[r2SCAN] tetragonal Sc₂NiAl₈ [P4/mmm, #123]: B0 = 101 GPa
[PET-MAD-S 1.6 (machine-learned potential)] tetragonal ScZrSi₂Bi₂ [P4mm, #99]: B0 = 80 GPa
[r2SCAN+rVV10] monoclinic CuHgInTe₃ [Cm, #8]: B0 = 48 GPa
[PBEsol] rhombohedral YAuSe₂ [R3̄m, #166]: B0 = 50 GPa
[HSEsol+SOC] monoclinic BeGePAs [Cc, #9]: B0 = 89 GPa
[r2SCAN] orthorhombic VWMo₃ [Cmcm, #63]: B0 = 267 GPa
[r2SCAN] La5Mg [R32]: B0 = 24 GPa
[r2SCAN] orthorhombic Ge₂ON₂ [Imm2, #44]: B0 = 85 GPa
[r2SCAN] triclinic K₃BiO₄ [P1̄, #2]: B0 = 38 GPa
[PBEsol] cubic NaBa₄B₃N₆ [Im3̄m, #229]: B0 = 69 GPa
[r2SCAN] tetragonal LaZr₂Cu [P4mm, #99]: B0 = 70 GPa
[r2SCAN] tetragonal La₃Zn₂Al [P4/mmm, #123]: B0 = 48 GPa
[r2SCAN] rhombohedral Ti₂Ru₃Sb₂ [R3m, #160]: B0 = 193 GPa
[r2SCAN] monoclinic CaAl₂SiO₆ [C2/c, #15]: B0 = 60 GPa
[r2SCAN] monoclinic V₃Sb₄ [C2/m, #12]: B0 = 79 GPa
[r2SCAN] tetragonal SrHI [P4/nmm, #129]: B0 = 16 GPa
[GAM] monoclinic CdHg₂TeSSe [P2₁, #4]: B0 = 34 GPa
[r2SCAN] rhombohedral AgGaAl₂ [R3̄m, #166]: B0 = 88 GPa
[r2SCAN] orthorhombic La₃RhO₇ [Cmcm, #63]: B0 = 121 GPa
[r2SCAN+rVV10] orthorhombic La₃SnSi [Cmmm, #65]: B0 = 55 GPa
[r2SCAN] triclinic RhGeF₆ [P1̄, #2]: B0 = 39 GPa
[r2SCAN] tetragonal Ba₃Lu₂O₆ [I4/mmm, #139]: B0 = 97 GPa
[r2SCAN+rVV10] monoclinic CoCrSe₄ [P2/m, #10]: B0 = 55 GPa
[r2SCAN] hexagonal ZnHf₄N₂S [P6̄m2, #187]: B0 = 173 GPa